- ordered Hf0.75Zr0.25Se2 (R-3m, #166): r2SCAN+rVV10 G 18.0 GPa, E 45.8 GPa, lateral contraction ratio ν 0.27, ρ_calc 6.70 g/cc, bulk modulus (K) 26.8 GPa, A_U 10